First-principles data

SrGeCl in R-3m
functional: r²SCAN+rVV10
unit cell volume (hexagonal axes, Z = 6): 496.3 Å³
volume per atom: 27.57 Å³

RhSbO₄ in I4₁md
functional: DFT-r2SCAN
conventional cell volume (24 atoms): 268.1 Å³